Calculated properties

crystal; space group; method; remark; result
rhombohedral Ge2Ga2Se5; R3m; rVV10; -; "cell volume (hexagonal axes) 639.8 Å³; number of atoms in the cell 27; volume per atom 23.70 Å³"
zinc blende GaSb; F-43m; LDA; -; "conventional cell volume 220.9 Å³; number of atoms in the cell 8; volume per atom 27.61 Å³"
rhombohedral Ca2Rh3Zn; R-3m; rVV10; -; "unit cell volume (hexagonal axes) 331.6 Å³; number of formula units Z 3"
BaMgO2; P3121; LDA; -; "volume of the unit cell 195.5 Å³; number of formula units Z 3"
tetragonal Cs2SnGeI6; P4/m; PBEsol; -; "unit cell volume 428.8 Å³; number of atoms in the cell 10"
monoclinic ZrTaV2GeSi; Pm; PBEsol; -; "conventional cell volume (Z = 2) 183.8 Å³; volume per atom 15.32 Å³"
cubic Mg3ZnTe4; P-43m; PET-OMAD-S (machine-learned potential); -; "cell volume 255.6 Å³; number of atoms in the cell 8; volume per atom 31.95 Å³"
orthorhombic CaPoF6; Pmn21; HSE06; -; "cell volume V 213.4 Å³; number of formula units Z 2"
orthorhombic Mn2Te2Se; Cmcm; r²SCAN+rVV10; -; "volume of the unit cell 489.2 Å³; number of formula units Z 4"
SrCuF4; I4/mcm; r2SCAN; -; "unit-cell volume (24 atoms) 339.4 Å³; volume per atom 14.14 Å³"
orthorhombic Mn3Fe3Ga2; Pmmm; PBEsol; -; "cell volume 92.51 Å³; number of formula units Z 1"
rhombohedral Hf2Zr2C3N; R-3m; PET-OMat-S (machine-learned potential); -; "volume of the unit cell (hexagonal axes) 302.7 Å³; number of atoms in the cell 24"
orthorhombic MnTcO3; Pnma; r²SCAN+U; -; "cell volume 214.8 Å³; number of formula units Z 4"
BaLa2O4; Fd-3m; PBEsol; -; "cell volume V (Z = 8) 1124 Å³; volume per atom 20.08 Å³"
tetragonal CoSi2; P4/mmm; PBEsol; -; "unit cell volume 36.94 Å³; number of formula units Z 1"
In4P3Bi; I-42m; GFN1-xTB (tight binding); -; conventional cell volume (Z = 2) 478.2 Å³
cubic Fr2KYBr6; Fm-3m; LDA+SOC; -; "unit-cell volume 1478 Å³; number of formula units Z 4"
monoclinic FeCl2; C2/m; rev-vdW-DF2; not the ground state; "unit cell volume 123.9 Å³; number of atoms in the cell 6; volume per atom 20.64 Å³"
trigonal Si2Sb3AsO14; P3; PBEsol; -; conventional cell volume (20 atoms) 291.1 Å³
C16Co3CrNO14; P21/m; r²SCAN+rVV10; -; "volume of the conventional unit cell (70 atoms) 1038 Å³; volume per atom 14.82 Å³"
monoclinic CuZnV2O6; C2; r²SCAN+U; -; "conventional cell volume 967.2 Å³; number of atoms in the cell 80; volume per atom 12.09 Å³"
InAlP2; P-4m2; GFN1-xTB (tight binding); -; volume of the unit cell (4 atoms) 95.01 Å³
cubic MgSr2Zn; Fm-3m; r2SCAN; -; "cell volume 528.0 Å³; number of formula units Z 4"
tetragonal Nb3IrNi2; P4/mmm; LDA; -; "volume of the unit cell 84.94 Å³; number of formula units Z 1"
Ge2C; P-3m1; GFN1-xTB (tight binding); -; conventional cell volume (Z = 2) 100.1 Å³
monoclinic SnMo2S8; C2/m; rev-vdW-DF2; -; volume of the conventional unit cell (Z = 2) 468.4 Å³
orthorhombic Gd2RhAu; Amm2; r2SCAN; -; "unit-cell volume 183.8 Å³; number of formula units Z 2"
monoclinic V2MoO8; P2; LDA; -; "unit-cell volume (11 atoms) 135.4 Å³; volume per atom 12.31 Å³"
monoclinic Ag2As2O7; C2/m; r2SCAN; -; volume of the conventional unit cell (22 atoms) 307.6 Å³
Al5Co3Ni2; Cmmm; PBE; -; cell volume (20 atoms) 236.4 Å³
monoclinic CaMgCl4; P2/m; r²SCAN+rVV10; -; unit cell volume (Z = 1) 145.1 Å³
SrGa2; P6/mmm; PBEsol; -; "unit cell volume 74.98 Å³; number of atoms in the cell 3"